chalcopyrite NaPN₂
functional: r²SCAN
volume of the unit cell: 171.7 Å³
number of formula units Z: 4
volume per atom: 10.73 Å³

HfZr2MoF12 (space group R-3m)
functional: PBEsol
volume of the unit cell (hexagonal axes, Z = 3): 846.4 Å³

tetragonal Ir₄MoHf₅ (space group P4/mmm, tetragonal)
functional: PBEsol
conventional cell volume: 171.8 Å³
number of atoms in the cell: 10

orthorhombic InLaOSe₂ (space group Aem2, orthorhombic)
functional: PET-OMAD-S+D3(BJ) (machine-learned potential)
unit cell volume (20 atoms): 434.3 Å³